## triclinic Br3ClI8 (#1)
PET-OMAD-S+D3(BJ) (machine-learned potential) results
volume of the unit cell (12 atoms): 426.9 Å³

## tetragonal CaO3Ti (#99)
r²SCAN+rVV10+SOC results
cell volume: 57.83 Å³
number of atoms in the cell: 5

## LaAuSeTe (R-3m)
DFT-r2SCAN results
unit cell volume (hexagonal axes, 24 atoms): 731.7 Å³

## hexagonal Be15Ga2Rh2 (#187)
DFT-PBE results
cell volume (Z = 1): 176.7 Å³

## Mg6SeS5 (P-62m)
DFT-HSE06 results
unit cell volume (Z = 1): 217.0 Å³

## monoclinic O9P2Ti2 (#12)
DFT-r2SCAN results
volume of the unit cell (52 atoms): 595.9 Å³

## WMoN (P2/m)
PET-OMat-S (machine-learned potential) results
unit-cell volume: 72.87 Å³
number of formula units Z: 2
volume per atom: 12.15 Å³

## tetragonal GaSi7Ti4 (#119)
DFT-r2SCAN results
unit cell volume (Z = 2): 344.9 Å³

## tetragonal Fe4Pd15Zn (#123)
DFT-r2SCAN results
unit cell volume: 288.0 Å³
number of atoms in the cell: 20

## NbMn2C2 (P-3)
DFT-PBEsol results
conventional cell volume (Z = 3): 148.8 Å³

## monoclinic As2Mo (#12)
MACE-MPA-0 (machine-learned potential) results
unit cell volume (12 atoms): 205.6 Å³

## orthorhombic Ba2Cu3P (#25)
PET-OMat-S (machine-learned potential) results
unit cell volume (6 atoms): 147.0 Å³

## monoclinic InS4Sb (#10)
r²SCAN+D3(BJ) results
unit cell volume (6 atoms): 137.7 Å³

## hexagonal AuZnZr (#194)
DFT-PBEsol results
cell volume: 102.5 Å³
number of formula units Z: 2

## B1 PbS
DFT-PBEsol results
unit cell volume (8 atoms): 205.1 Å³
volume per atom: 25.64 Å³

## rhombohedral ErNaTe2 (#166)
DFT-r2SCAN results
volume of the unit cell (hexagonal axes): 376.1 Å³
number of atoms in the cell: 12